Computed values

In4SbAs3 (#215) by PBEsol+D3(BJ) => unit-cell volume (8 atoms) 231.0 Å³, volume per atom 28.88 Å³